{"compound": "Ni16O31F", "space_group": "P3m1, trigonal", "method": "DFT (r2SCAN)", "unit cell volume (48 atoms) [Å³]": 493.0}
{"compound": "CsLiBa2TiNb2O10", "space_group": "C2/m", "method": "DFT (r2SCAN)", "conventional cell volume (Z = 4) [Å³]": 949.3}
{"compound": "SrPdIn", "space_group": "C2/m, monoclinic", "method": "DFT (r2SCAN)", "volume of the unit cell (Z = 4) [Å³]": 319.3}
{"compound": "IrNiSi", "space_group": "P4/nmm, tetragonal", "method": "DFT (r2SCAN)", "cell volume V (Z = 2) [Å³]": 73.71}
{"compound": "K3ScNb2O8", "space_group": "P-3m1, trigonal", "method": "DFT (r2SCAN)", "conventional cell volume [Å³]": 228.4, "number of formula units Z": 1}
{"compound": "BaAgPdRuO5", "space_group": "Pmmm, orthorhombic", "method": "DFT (r2SCAN)", "unit cell volume (9 atoms) [Å³]": 121.9, "volume per atom [Å³]": 13.54}
{"compound": "LaCuO3", "space_group": "Pm-3m, cubic", "method": "WC", "cell volume V [Å³]": 56.05, "number of atoms in the cell": 5, "volume per atom [Å³]": 11.21}
{"compound": "Zr4CN3", "space_group": "P4/mmm, tetragonal", "method": "DFT (r2SCAN)", "cell volume V (Z = 1) [Å³]": 98.48}
{"compound": "KZn2Sb2", "space_group": "P-3m1", "method": "DFT (r2SCAN)", "unit-cell volume [Å³]": 141.9, "number of atoms in the cell": 5, "volume per atom [Å³]": 28.39}
{"compound": "Li3Tl2NiO6", "space_group": "C2/m, monoclinic", "method": "r2SCAN+U", "unit cell volume (Z = 2) [Å³]": 259.7}
{"compound": "η-Fe2C", "method": "DFT (PBEsol)", "unit cell volume (6 atoms) [Å³]": 54.64}
{"compound": "Ni5Al", "space_group": "Cmmm, orthorhombic", "method": "HSE12s", "remark": "doubtful: the cell isn't fully relaxed", "conventional cell volume [Å³]": 150.9, "number of atoms in the cell": 12}
{"compound": "Mg3ZnO4", "space_group": "R-3m, rhombohedral", "method": "PBE+D3(BJ)", "conventional cell volume (hexagonal axes) [Å³]": 226.5, "number of formula units Z": 3}
{"compound": "Co5NiSi6", "space_group": "C2/m, monoclinic", "method": "DFT (PBEsol)", "unit cell volume [Å³]": 251.5, "number of atoms in the cell": 24, "volume per atom [Å³]": 10.48}
{"compound": "K", "space_group": "Im-3m, cubic", "method": "DFT (PBEsol)", "remark": "doubtful", "cell volume V (2 atoms) [Å³]": 141.5, "volume per atom [Å³]": 70.74}
{"compound": "Cu3AlS4", "space_group": "I-42m, tetragonal", "method": "DFT (r2SCAN)", "volume of the conventional unit cell [Å³]": 286.4, "number of atoms in the cell": 16, "volume per atom [Å³]": 17.90}
{"compound": "Li4Sr3As2P2", "space_group": "Immm", "method": "DFT (r2SCAN)", "volume of the conventional unit cell (22 atoms) [Å³]": 456.5}
{"compound": "AuBiAs", "space_group": "P213", "method": "DFT (LDA)", "unit cell volume (Z = 4) [Å³]": 275.5}
{"compound": "La2MgScNi4Ga4", "space_group": "C2/m, monoclinic", "method": "hybrid DFT (HSE06)", "volume of the conventional unit cell [Å³]": 440.4, "number of formula units Z": 2}
{"compound": "Pb2SSe", "space_group": "P4/nmm, tetragonal", "method": "rev-vdW-DF2", "unit cell volume [Å³]": 223.5, "number of formula units Z": 2}
{"compound": "CaAl2Si2", "space_group": "P-3m1, trigonal", "method": "DFT (PBEsol)", "unit cell volume (5 atoms) [Å³]": 102.8}
{"compound": "TaSiC2", "space_group": "P63mc, hexagonal", "method": "DFT (PBE)", "unit cell volume (8 atoms) [Å³]": 99.46, "volume per atom [Å³]": 12.43}
{"compound": "SrCa2Al2N4", "space_group": "Pnna, orthorhombic", "method": "DFT (r2SCAN)", "unit cell volume [Å³]": 519.1, "number of formula units Z": 4}
{"compound": "Zr2GaB", "space_group": "R-3m", "method": "hybrid DFT (HSE06)", "cell volume (hexagonal axes) [Å³]": 212.3, "number of formula units Z": 3}
{"compound": "Pd5Bi", "space_group": "Cmme, orthorhombic", "method": "DFT (r2SCAN)", "cell volume V [Å³]": 393.0, "number of atoms in the cell": 24}
{"compound": "α-Li3N", "method": "PBE0", "unit cell volume [Å³]": 43.00, "number of formula units Z": 1, "volume per atom [Å³]": 10.75}
{"compound": "Sc9In2GaN3", "space_group": "P-3m1, trigonal", "method": "DFT (r2SCAN)", "cell volume [Å³]": 261.8, "number of atoms in the cell": 15, "volume per atom [Å³]": 17.45}
{"compound": "AgFeOS", "space_group": "R3m, rhombohedral", "method": "DFT (PBE)", "cell volume V (hexagonal axes) [Å³]": 161.9, "number of formula units Z": 3, "volume per atom [Å³]": 13.49}
{"compound": "GaSb3STe5", "space_group": "R3m, rhombohedral", "method": "DFT (LDA)", "unit cell volume (hexagonal axes) [Å³]": 851.1, "number of atoms in the cell": 30}
{"compound": "ordered Zr2.5Ti0.5Zn2", "space_group": "P4/mmm, tetragonal", "method": "DFT (PBEsol)", "volume of the conventional unit cell [Å³]": 182.3, "number of atoms in the cell": 10, "volume per atom [Å³]": 18.23}
{"compound": "Zr8Ga3Co", "space_group": "P422, tetragonal", "method": "TM", "unit cell volume [Å³]": 234.8, "number of formula units Z": 1}
{"compound": "Pt2MnAl", "space_group": "I4/mmm, tetragonal", "method": "DFT (r2SCAN)", "unit cell volume (8 atoms) [Å³]": 116.1}